Calculated properties

LaTiNbO6 (P21/c)
functional: at 0 K, the Pockels tensor
maximum rij^S: 0.00 pm/V
largest clamped electro-optic figure of merit n³r/ε with ε along the field: 0.00 pm/V
n³r^S in the optimum orientation: 0.0 pm/V

RaBaN2H2 (P21/m)
functional: at 0 K, the Pockels tensor
maximum rij^S: 0.00 pm/V
largest clamped electro-optic figure of merit n³r/ε with ε along the field: 0.00 pm/V
n³r^S in the optimum orientation: 0.0 pm/V

cubic Na3PSe4 (I-43m)
functional: at 0 K, r2SCAN
maximum rij^S: 4.32 pm/V
n³r^S in the optimum orientation: 44.0 pm/V
largest clamped electro-optic figure of merit n³r/ε with ε along the field: 3.87 pm/V

CsGeBr2Cl (Cmc21)
functional: at 0 K, r2SCAN+rVV10
maximum rij^S: 14.82 pm/V
highest clamped EO figure of merit n³r: 103.2 pm/V
clamped n³r/ε in the optimal direction (ε parallel to the applied field): 8.02 pm/V

Tl4BSe3Br (R3m)
functional: at 0 K, PBEsol
maximum rij^S: 9.35 pm/V
highest clamped EO figure of merit n³r: 241.9 pm/V
largest clamped electro-optic figure of merit n³r/ε with ε along the field: 9.35 pm/V

Ca2HfTiO6 (R3)
functional: at 0 K, r2SCAN
maximum rij^S: 17.72 pm/V
n³r^S in the optimum orientation: 167.5 pm/V
largest clamped electro-optic figure of merit n³r/ε with ε along the field: 4.67 pm/V

BaP2O6 (P212121)
functional: at 0 K, r2SCAN
maximum rij^S: 0.13 pm/V
largest clamped electro-optic figure of merit n³r/ε with ε along the field: 0.09 pm/V
n³r^S in the optimum orientation: 0.6 pm/V

RbAg2PO4 (I-42m)
functional: at 0 K, r2SCAN
maximum rij^S: 1.89 pm/V
largest clamped electro-optic figure of merit n³r/ε with ε along the field: 0.99 pm/V
n³r^S in the optimum orientation: 11.8 pm/V

KNa2Nb2O2(PO4)3 (C2/c)
functional: at 0 K, the Pockels tensor
maximum rij^S: 0.00 pm/V
largest clamped electro-optic figure of merit n³r/ε with ε along the field: 0.00 pm/V
n³r^S in the optimum orientation: 0.0 pm/V

BaMg2Se3 (Immm)
functional: at 0 K, the Pockels tensor
maximum rij^S: 0.00 pm/V
largest clamped electro-optic figure of merit n³r/ε with ε along the field: 0.00 pm/V
n³r^S in the optimum orientation: 0.0 pm/V

RaNH (I4mm)
functional: at 0 K, PBEsol
maximum rij^S: 17.96 pm/V
highest clamped EO figure of merit n³r: 211.9 pm/V
largest clamped electro-optic figure of merit n³r/ε with ε along the field: 9.95 pm/V

Na2SiO3 (Cmc21)
functional: at 0 K, r2SCAN
maximum rij^S: 0.40 pm/V
largest clamped electro-optic figure of merit n³r/ε with ε along the field: 0.23 pm/V
n³r^S in the optimum orientation: 1.4 pm/V

AgAl5S8 (F-43m)
functional: at 0 K, r2SCAN
maximum rij^S: 0.23 pm/V
largest clamped electro-optic figure of merit n³r/ε with ε along the field: 0.30 pm/V
n³r^S in the optimum orientation: 3.3 pm/V

K2TiS3 (Cmcm)
functional: at 0 K, the Pockels tensor
maximum rij^S: 0.00 pm/V
clamped n³r/ε in the optimal direction (ε parallel to the applied field): 0.00 pm/V
highest clamped EO figure of merit n³r: 0.00 pm/V

AgGaSiTe4 (I-4)
functional: at 0 K, r2SCAN+rVV10
maximum rij^S: 7.09 pm/V
highest clamped EO figure of merit n³r: 213.9 pm/V
clamped n³r/ε in the optimal direction (ε parallel to the applied field): 18.59 pm/V

Tl3NbO4 (P63)
functional: at 0 K, r2SCAN
maximum rij^S: 8.83 pm/V
n³r^S in the optimum orientation: 73.8 pm/V
largest clamped electro-optic figure of merit n³r/ε with ε along the field: 5.78 pm/V

KBiP2S6 (Pc)
functional: at 0 K, r2SCAN+rVV10
maximum rij^S: 22.98 pm/V
n³r^S in the optimum orientation: 354.9 pm/V
largest clamped electro-optic figure of merit n³r/ε with ε along the field: 17.72 pm/V

LuYBi2O6 (R3)
functional: at 0 K, r2SCAN
maximum rij^S: 19.04 pm/V
highest clamped EO figure of merit n³r: 208.7 pm/V
largest clamped electro-optic figure of merit n³r/ε with ε along the field: 8.52 pm/V

monoclinic Ca2Nb2O7
functional: at 0 K, r2SCAN+rVV10
maximum rij^S: 16.12 pm/V
n³r^S in the optimum orientation: 156.7 pm/V
largest clamped electro-optic figure of merit n³r/ε with ε along the field: 4.99 pm/V

Cd(OH)Br (P63mc)
functional: at 0 K, r2SCAN
maximum rij^S: 8.31 pm/V
highest clamped EO figure of merit n³r: 56.5 pm/V
largest clamped electro-optic figure of merit n³r/ε with ε along the field: 8.73 pm/V

Ca3(BH4)3As (P-43m)
functional: at 0 K, r2SCAN
maximum rij^S: 0.95 pm/V
n³r^S in the optimum orientation: 8.9 pm/V
largest clamped electro-optic figure of merit n³r/ε with ε along the field: 1.00 pm/V

Na3NbSbO2(PO4)3 (Cc)
functional: at 0 K, r2SCAN
maximum rij^S: 17.71 pm/V
n³r^S in the optimum orientation: 102.4 pm/V
largest clamped electro-optic figure of merit n³r/ε with ε along the field: 6.29 pm/V

KLaHf2O6 (Cm)
functional: at 0 K, r2SCAN
maximum rij^S: 8.67 pm/V
n³r^S in the optimum orientation: 78.0 pm/V
largest clamped electro-optic figure of merit n³r/ε with ε along the field: 3.18 pm/V

Cd3AsBr3 (Pm)
functional: at 0 K, r2SCAN+rVV10
maximum rij^S: 7.08 pm/V
n³r^S in the optimum orientation: 72.3 pm/V
largest clamped electro-optic figure of merit n³r/ε with ε along the field: 7.96 pm/V

Rb2TlSn3F9 (P3c1)
functional: at 0 K, r2SCAN
maximum rij^S: 2.65 pm/V
n³r^S in the optimum orientation: 11.9 pm/V
largest clamped electro-optic figure of merit n³r/ε with ε along the field: 1.43 pm/V